Mg3PtAg2 (P4/mmm) / r²SCAN / number of 5d electrons per platinum atom in filled states 9.5 / normalized first moment of the occupied Pt 5d projected density of states about EF -3.29 eV / number of 4d electrons per silver atom in filled states 9.9 / normalized first moment of the occupied Ag 4d projected density of states about EF -5.38 eV
melt-quenched amorphous (SiO2)0.59(MgO)0.41 / r²SCAN+rVV10 (remark: a learned potential made the glass; this method failed its lab check; its conductivities tend to be low) / κAF at 600 K 1.21 W/mK
Ag3NbS3Se (R3m) / PBEsol / elastic Debye temperature θD 195.3 K
Sc3TaH8 (I4/mmm) / r²SCAN / shear modulus 72 GPa / modulus of elasticity 181 GPa
Ta3HfC4 (Pmmm) / PET-MAD-S 1.6 (machine-learned potential) / isotropic shear modulus μ (Hill approximation) 144.0 GPa / Hill-averaged Young's modulus 362.1 GPa / Hill-averaged Poisson ratio 0.258 / polycrystalline longitudinal sound velocity 5.607 km/s / polycrystalline transverse sound velocity 3.204 km/s / elastic Debye temperature θD 471.2 K
Hf2V3Co(02-21) slab (R-3m), spin polarisation off / r²SCAN / WF 4.1 eV
AgScSe2 (P212121) / r²SCAN / maximum longitudinal piezoelectric stress coefficient 0.14 C/m² / largest longitudinal piezoelectric modulus d 2.8 pC/N / maximum shear piezoelectric coefficient d 8.0 pC/N / unsigned hydrostatic piezo coefficient dh 0.0 pC/N / largest longitudinal piezoelectric voltage constant 14.6 mV m/N / maximum thickness-mode electromechanical coupling coefficient k_t² 0.1 %
Lu3FeCo2C3 (P42/mmc), double counting: fixed, bands: r2scan, kelvin: 600 / r²SCAN+DMFT at 600 K with a fixed double counting / minimum of the magnetic-ion character at the VBM and at the CBM (DMFT, 0 if gapless or if the gap is set by a wide band) 0.00 %
Mg3Rh2Sb4 (P1) / r²SCAN+rVV10 / ΔEf -0.4 eV/atom
Ta4AlC2S (P-6m2) / r²SCAN / ΔEf -0.7 eV/atom
amorphous Ge40Sb29Se31 / r²SCAN+rVV10 (remark: a learned potential made the glass; its conductivities tend to be high) / Cahill-Pohl minimum thermal conductivity at 300 K 0.37 W/mK / high-temperature limit of the Cahill-Pohl minimum thermal conductivity 0.38 W/mK / vL 2.97 km/s / transverse sound velocity vt 1.67 km/s
La2Al2Ge3 (C2/m) / r²SCAN+rVV10 / surface energy for the energetically favored orientation and termination 0.81 J/m² / Φ (lowest-energy face, lowest-energy termination) 3.95 eV